Simulation summary

crystal; space group; functional; remark; result
Ti4NbCo5; P4/mmm; PBEsol; -; "unit cell volume 127.6 Å³; number of formula units Z 1"
Ti5WAu2; P-4m2; PET-OMat-S (machine-learned potential); -; unit cell volume (8 atoms) 131.9 Å³
SrCaHfTaO6; I-4; PBEsol; -; "volume of the unit cell (20 atoms) 256.7 Å³; volume per atom 12.84 Å³"
CuSn2S4; Fd-3m; r²SCAN+rVV10; -; "volume of the conventional unit cell 1172 Å³; number of atoms in the cell 56"
Sc2GeN; P63/mmc; r²SCAN; -; "conventional cell volume 122.7 Å³; number of atoms in the cell 8; volume per atom 15.34 Å³"
MnPtAsO6; P-31c; r²SCAN; -; "cell volume 183.6 Å³; number of formula units Z 2; volume per atom 10.20 Å³"
HfTi4C4As; P-6m2; r²SCAN; -; unit cell volume (Z = 2) 236.8 Å³
NaLa2TlTe4; P2/m; PBEsol; -; unit cell volume (Z = 1) 280.7 Å³
SiH; R-3m; rev-vdW-DF2; -; "cell volume V (hexagonal axes) 192.3 Å³; number of atoms in the cell 12"
TiPdAu; I4mm; r²SCAN; -; conventional cell volume (6 atoms) 95.76 Å³
C2Cl4N3P; Cmcm; r²SCAN+D3(BJ); -; "volume of the conventional unit cell 773.8 Å³; number of atoms in the cell 40; volume per atom 19.34 Å³"
MgLa2GaN; P4/mmm; HSE06; -; "cell volume V (5 atoms) 113.5 Å³; volume per atom 22.69 Å³"
ZnHg5S2Te4; P3m1; PBEsol; -; unit-cell volume (Z = 1) 362.3 Å³
PdCu2Te6; P-31m; r²SCAN; -; "unit-cell volume 216.5 Å³; number of formula units Z 1; volume per atom 24.05 Å³"
CuGaTe2; C2/m; r²SCAN; -; "cell volume V 180.7 Å³; number of atoms in the cell 8"
Al2Zr2P2F7; I4/mmm; r²SCAN; -; "conventional cell volume 375.2 Å³; number of atoms in the cell 26; volume per atom 14.43 Å³"
Ni7Si; Fm-3m; r²SCAN; doubtful; conventional cell volume (32 atoms) 335.8 Å³
LaIn2ScO6; P1; r²SCAN; -; "volume of the conventional unit cell 281.2 Å³; number of atoms in the cell 20"
PbHgSe2; P4/mmm; PET-OMat-S (machine-learned potential); -; "cell volume V 109.5 Å³; number of formula units Z 1"
ScMgGe; P4/nmm; r²SCAN; -; "cell volume 118.5 Å³; number of formula units Z 2; volume per atom 19.75 Å³"
Co2Pd2Au; C2/m; PBE; -; "unit cell volume (Z = 2) 143.0 Å³; volume per atom 14.30 Å³"
Hf8Ni4AsP3; Cm; MACE-MPA-0 (machine-learned potential); -; "unit cell volume 524.2 Å³; number of atoms in the cell 32"
MgMn2F6; R-3; r²SCAN+U; -; "cell volume (hexagonal axes) 406.1 Å³; number of atoms in the cell 27"
Ti2TaWCo8; R3m; EAM (force field); -; unit cell volume (hexagonal axes, Z = 3) 467.8 Å³
TiFeCo2Al2; Imm2; r²SCAN; -; cell volume V (24 atoms) 282.2 Å³
ScGaO3; P63/mmc; SevenNet-0 (machine-learned potential); -; cell volume V (Z = 2) 119.6 Å³
Ag4Al5; Cm; r²SCAN; -; "volume of the conventional unit cell 295.7 Å³; number of atoms in the cell 18"
GaB2As3; Imm2; rVV10; -; "unit-cell volume (Z = 2) 205.3 Å³; volume per atom 17.11 Å³"
Gd3Ni5Al19; Cmcm; r²SCAN; -; unit cell volume (Z = 4) 1740 Å³
NiCu; C2/m; PBEsol; -; unit cell volume (Z = 4) 86.19 Å³
K6Ir2O7; C2/m; r²SCAN; -; "cell volume V (Z = 2) 585.0 Å³; volume per atom 19.50 Å³"
Sc8Zr4Co2RuSnSi2; Immm; r²SCAN; -; "unit-cell volume 729.0 Å³; number of formula units Z 2"